Simulation summary

* zinc blende GeC: optB88-vdW unit-cell volume (8 atoms) 99.90 Å³
* WTa8 [I4/mmm]: r²SCAN+rVV10 cell volume V 317.0 Å³, number of formula units Z 2
* InBSF4 [F-43m]: DFT-PBEsol cell volume (28 atoms) 349.0 Å³
* Tl2Cu2SnS4 [Ibam]: SCAN unit-cell volume (Z = 4) 821.2 Å³
* CaF2 [Fddd]: DFT (r2SCAN) unit-cell volume (Z = 8) 313.7 Å³
* GaNi6Mn [P4/mmm]: SevenNet-0 (machine-learned potential) unit-cell volume 90.10 Å³, number of formula units Z 1
* NaTlTe2 [P-4m2]: hybrid DFT (HSE06) unit-cell volume 158.8 Å³, number of formula units Z 1
* PbCaBa2O [P4/mmm]: PBE+D3(BJ) volume of the conventional unit cell 151.8 Å³, number of formula units Z 1